Simulation summary

Compound & Symmetry & System & Method & Remark & Result \\
\hline
ordered BeSe₀.₅S₀.₅ & I4̄2d & neutral Be monovacancy, Be-rich & r2SCAN & - & unrelaxed formation energy 4.61 eV; change of net moment 2 μB \\
amorphous In83Si10W7 oxide & - & - & r²SCAN+rVV10 & a learned potential made the glass; this method failed its lab check; its conductivities tend to be low & Allen-Feldman thermal conductivity at 300 K 0.689 W/(m K); thermal diffusivity at 300 K 0.288 mm²/s \\
Pd4Cu2Au3 & C2/m & - & r2SCAN & - & electrons per atom (filled shells, Pd 4d) 9.4; band centre from the Fermi level (filled shells, Pd 4d) -2.30 eV; electrons per atom (filled shells, Cu 3d) 9.8; band centre from the Fermi level (filled shells, Cu 3d) -2.09 eV; electrons per atom (filled shells, Au 5d) 9.7; band centre from the Fermi level (filled shells, Au 5d) -4.27 eV \\
CuTi₄Al₅ & P4/mmm & +0.75% shear strain between [001] and [110] & EAM (force field) & - & energy relative to the unstrained cell 0.092 meV/atom; shear stress 0.233 GPa \\